Calculated properties

Compound  Space group  System  Method  Remark  Result
MoWSb3  No. 8  at 4 GPa  r²SCAN  -  DOS near EF (about ±0.2 eV) 0.385 states/eV per atom
ThRhP  No. 216  -  GGA-PBEsol  without LO-TO splitting  maximum zone-center phonon frequency (no LO-TO splitting) 211 cm^-1
GdInO3  P63cm  at 300 K  r²SCAN  -  phonon thermal conductivity (κph) 12 W/mK; kL (no isotope scattering) 12 W/mK; lattice thermal conductivity κL for 100 nm grains 5.6 W/mK; thermal diffusivity of the lattice 5.2 mm²/s; constant-volume heat capacity 2.35 MJ/(m³ K); mode-heat-capacity-weighted average anharmonic linewidth as a percentage of frequency 1.9
La5Ni2Ag  No. 140  -  r²SCAN  -  La 5d electron count per atom (filled states) 2.3; band center ε_5d − EF of occupied La states -1.50 eV; La 4f electron count per atom (filled states) 0.2; band center ε_4f − EF of occupied La states -1.28 eV; Ni 3d electron count per atom (filled states) 8.8; band center ε_3d − EF of occupied Ni states -1.97 eV